crystal & space group & method & net magnetic moment per formula unit [μB] \\
\hline
LiAlSiI$_4$Br$_4$ & P2$_1$3 & DFT-r2SCAN & 0.00 \\
Cs2LiAlCl6 & Fm-3m & PBE0 & 0.00 \\
CdZnSb$_2$ & P2$_1$2$_1$2$_1$ & r2SCAN+rVV10 & 0.00 \\
CuNi & P4/mmm & DFT-PBE & 0.46 \\